RbSF5 in Pnma
functional: DFT-HSE06
calculated least direct gap: 6.56 eV
calculated band gap with spin-orbit coupling: 6.56 eV

La1 Mn1 O1 Sb1 in No. 129
functional: GW (G0W0 from r2SCAN)
calculated least direct gap: 1.51 eV
calculated band gap with spin-orbit coupling: 1.06 eV
quasiparticle weight at valence top: 0.73
quasiparticle weight at conduction bottom: 0.70

O25 P6 Sr10 in No. 174
functional: DFT-HSE06
calculated least direct gap: 4.04 eV
density: 3.99 g/cm³
energy above competing phases: -5 meV/atom

Sr2HfGeO6 in P4/mmm
functional: DFT-HSE06
calculated least direct gap: 4.32 eV
calculated band gap with spin-orbit coupling: 3.97 eV
calculated least direct gap with spin-orbit coupling: 4.18 eV

Co1 K2 O12 P4 in No. 9
functional: DFT-HSE06
calculated least direct gap: 5.00 eV

Li2 Np1 O6 Pa1 in No. 148
functional: DFT-HSE06
calculated least direct gap: 2.98 eV

Br2 I1 Li2 Rb1 in No. 11
functional: DFT-HSE06
calculated least direct gap: 5.36 eV
calculated band gap with spin-orbit coupling: 5.15 eV
calculated least direct gap with spin-orbit coupling: 5.15 eV

double perovskite Ba₂CaTeO₆
functional: DFT-HSE06
calculated least direct gap: 5.22 eV

Au1 O1 Rb3 in No. 62
functional: DFT-HSE06
calculated least direct gap: 1.81 eV

KNbOI4 in C2
functional: DFT-HSE06
calculated least direct gap: 1.51 eV
calculated band gap with spin-orbit coupling: 1.40 eV
calculated least direct gap with spin-orbit coupling: 1.41 eV

Cr1 S3 Th1 in No. 62
functional: DFT-HSE06
calculated least direct gap: 2.16 eV

F6 Mn1 Rb2 in No. 186
functional: DFT-HSE06
calculated least direct gap: 5.90 eV
density: 3.69 g/cm³
energy above competing phases: -58 meV/atom
expt.: density = 3.98 g/cm³ (hexagonal, K2MnF6 type, X-ray density)

Am1 O6 Rh1 Sr3 in No. 167
functional: DFT-r2SCAN
calculated least direct gap: 0.68 eV
calculated band gap with spin-orbit coupling: 0.37 eV

Ba2GeO2S2 in P21/m
functional: GW (G0W0 from r2SCAN)
calculated least direct gap: 4.94 eV
quasiparticle weight at valence top: 0.78
quasiparticle weight at conduction bottom: 0.83
calculated band gap with spin-orbit coupling: 4.89 eV
calculated least direct gap with spin-orbit coupling: 4.94 eV

C₅H₈O₅ in No. 5
functional: DFT-HSE06
calculated least direct gap: 6.36 eV
calculated band gap with spin-orbit coupling: 6.36 eV

Ag1 B1 P4 Si2 in No. 121
functional: HSE06+D3
calculated least direct gap: 1.62 eV
calculated band gap with spin-orbit coupling: 1.45 eV
density: 3.79 g/cm³
energy above competing phases: 103 meV/atom